MgSbO2F (P21/m)
functional: DFT (LDA)
unit cell volume (10 atoms): 126.9 Å³

Ba2Cu3Se5 (Cmmm)
functional: HISS
cell volume: 551.0 Å³
number of formula units Z: 2

Pb2VO4 (I4/mmm)
functional: r²SCAN+rVV10
cell volume (14 atoms): 187.2 Å³

CuAg2AsS4 (C2)
functional: DFT-r2SCAN
volume of the unit cell (Z = 2): 334.9 Å³